Calculated properties

Sr2ZnMoO6 (space group I4/m)
functional: r2SCAN shifted to the HSE06 gap
absorption threshold for vertical transitions at α = 1 μm⁻¹: 3.79 eV
calculated absorption onset energy minus bandgap: 0.14 eV
absorption threshold for vertical transitions at α = 10 μm⁻¹: 3.90 eV
coefficient of direct absorption for 589 nm light: 0.00 per μm
maximum theoretical PV efficiency for a 0.5-micrometer-thick absorber (direct absorption only): 0.3 %